Simulation summary

Formula  Space group  Case  Theory  Remark  Substitutional energy [eV]
ScTaCr4  F-43m  Hf substituting for Sc, 1 in 4  WC  doubtful: it includes the strain energy of another functional's geometry  -0.59